Task: estimate the r2SCAN, for the best-conducting or the mean polarisation result for Er2V2O7 (Fd-3m).
Answer: photon energy for an interband contribution of 1 to the imaginary permittivity (light polarized along the best-conducting direction or polarization-averaged) 0.49 eV